Simulation summary

Within r2SCAN, V5Mo4Cr2 (P-1) is found to have a dNN(Cr–Cr) of 2.51 angstrom, a dNN(V–V) of 2.52 angstrom and a minimum V–Mo interatomic distance of 2.57 angstrom.

Within r2SCAN, SrMgGe2 (Pnma) is found to have a dNN(Ge–Ge) of 2.56 angstrom, a minimum Mg–Ge interatomic distance of 2.70 angstrom and a minimum Sr–Ge interatomic distance of 3.25 angstrom.

Mg6Ag5 (Immm) was studied in r2SCAN, where its minimum Mg–Ag interatomic distance equals 2.80 angstrom.

Nb3AuN (Cmcm) was studied in r2SCAN, where its minimum Nb–N interatomic distance equals 2.12 angstrom and its minimum Nb–Au interatomic distance equals 2.83 angstrom.